* Pt4AgAu4 (I4/mmm): r²SCAN electric field gradient V_zz at Ag 1.66 ×10²¹ V/m², η of the EFG at Ag 0.00
* lanthanum phosphate (P6₂22, no. 180): r²SCAN electric field gradient V_zz at La -14.4 ×10²¹ V/m², η of the EFG at La 0.51, modulus of the lanthanum nuclear quadrupole coupling e²Qq/h 71.9 MHz, highest La NQR frequency 15.0 MHz, electric field gradient V_zz at P -0.74 ×10²¹ V/m², η of the EFG at P 0.10
* Fr₅Rb₃F₈ (R3̄m, no. 166): r²SCAN electric field gradient V_zz at Rb 2.04 ×10²¹ V/m², η of the EFG at Rb 0.87, modulus of the rubidium nuclear quadrupole coupling e²Qq/h 6.59 MHz, highest Rb NQR frequency 3.69 MHz
* GaWMoO₆ (Pc, no. 7): r2SCAN+U electric field gradient V_zz at Mo -10.2 ×10²¹ V/m², η of the EFG at Mo 0.86, modulus of the molybdenum nuclear quadrupole coupling e²Qq/h 5.45 MHz, highest Mo NQR frequency 1.47 MHz
* NiSiAsP2 (Cm): r²SCAN electric field gradient V_zz at As 11.2 ×10²¹ V/m², η of the EFG at As 0.11, modulus of the arsenic nuclear quadrupole coupling e²Qq/h 84.6 MHz, highest As NQR frequency 42.4 MHz
* SrMg₄In (Pmma, no. 51): r²SCAN electric field gradient V_zz at Sr 3.31 ×10²¹ V/m², η of the EFG at Sr 0.34, modulus of the strontium nuclear quadrupole coupling e²Qq/h 24.4 MHz, highest Sr NQR frequency 4.03 MHz, electric field gradient V_zz at In -6.60 ×10²¹ V/m², η of the EFG at In 0.13
* PtSe₂F (P1̄, no. 2): r2SCAN+rVV10 electric field gradient V_zz at F 22.3 ×10²¹ V/m², η of the EFG at F 0.05
* Ba₅In₂Al₃Sn (P6̄m2, no. 187): r²SCAN electric field gradient V_zz at In -1.48 ×10²¹ V/m², η of the EFG at In 0.00, modulus of the indium nuclear quadrupole coupling e²Qq/h 27.6 MHz, highest In NQR frequency 4.61 MHz, electric field gradient V_zz at Al 0.72 ×10²¹ V/m², η of the EFG at Al 0.99